Simulation summary

band alignment in G0W0 (on r2SCAN's bands) predicts that the (0 0 1) surface plane of BiS2 (space group C2/m, no. 12) has a surface ionisation potential of the most stable crystal face from one-shot GW of 5.76 eV.
r²SCAN gives NaLiCa2F6 (space group R3, no. 146) a m_h* (ab plane) of 36 m0 and a hole effective mass along [001] of 14 m0.
r2SCAN+rVV10 gives C16H28Cl2N4PdS2 (space group P-1, no. 2) an elastic stiffness constant C44 of 3.8 GPa, an elastic stiffness constant C55 of 3.4 GPa, an elastic stiffness constant C66 of 7.9 GPa, an elastic stiffness constant C14 of -0.5 GPa, an elastic stiffness constant C15 of -2.1 GPa and an elastic stiffness constant C16 of -5.4 GPa.
r²SCAN predicts that YRhIn4Ga (space group P4/mmm, no. 123) has a reflectivity for light of wavelength 450 nm of 59 %, a reflectivity for light of wavelength 550 nm of 60 %, a reflectivity for light of wavelength 633 nm of 61 % and a reflectivity for light of wavelength 650 nm of 61 %.